First-principles data

Q: What does HSE06 + SOC give for holes in the valence band of Ba₃V₂Se₈ [R-3m, No. 166]?
A: The peak τ-scaled power factor σS²/τ at 600 K is 19 ×10¹⁰ W/(m K² s) and the peak τ-scaled power factor σS²/τ at 900 K is 31 ×10¹⁰ W/(m K² s).

Q: What does r2SCAN give for CaYCuTeS2 [Cmcm] (at 600 K)?
A: The median mean free path of heat-carrying phonons is 13 nm, the median group velocity of heat-carrying phonons is 2.3 km/s and the κ-weighted median phonon relaxation time is 5.0 ps.

Q: What does r2SCAN give for TaNb₆W₅ [Immm, No. 71]?
A: The total DOS at the Fermi energy calculated with SOC is 0.83 per eV per atom and the cohesion energy calculated with SO coupling is 6.98 eV per atom.

Q: What does r2SCAN give for ZnSiP [C2/m, No. 12] (T = 600 K)?
A: The frequency at which the normalised accumulated lattice thermal conductivity for 100 nm crystallites reaches 50% is 132 cm-1 and the frequency at which the normalised accumulated lattice thermal conductivity for 100 nm crystallites reaches 90% is 288 cm-1.